First-principles data

With PET-OMat-S (machine-learned potential), we obtain for CoTe4Ti2 (C2/m, No. 12) a unit-cell volume of 319.9 Å³ and a number of atoms in the cell of 14.

Calculations on fluorite TiO2 (Fm-3m) with PBEsol yield a unit-cell volume of 109.6 Å³ and a number of formula units Z of 4.

Calculations on Cd2Ge3MgP6 (I-42d, No. 122) with HSE06 yield a unit-cell volume (48 atoms) of 1071 Å³.

Calculations on Cs28HgP14Zn7 (R-3, No. 148) with HSE06 yield a unit-cell volume (hexagonal axes) of 6488 Å³ and a number of formula units Z of 3.